DFT results

Y4InS2 (Cmcm)
functional: r2SCAN+rVV10
remark: metallic, and in good metals electrons carry most of the heat
bulk-to-shear modulus ratio: 1.90
longitudinal sound velocity vL: 5.10 km s⁻¹
shear wave velocity: 2.84 km s⁻¹
average speed of sound: 3.16 km s⁻¹
Debye temperature: 322 K
κ_min: 0.70 W/m·K

V₃Al₂C (#213)
functional: DFT (r2SCAN)
remark: metallic, and in good metals electrons carry most of the heat
bulk-to-shear modulus ratio: 1.53
longitudinal sound velocity vL: 8.68 km s⁻¹
shear wave velocity: 5.13 km s⁻¹
average speed of sound: 5.69 km s⁻¹
Debye temperature: 736 K
κ_min: 2.0 W/m·K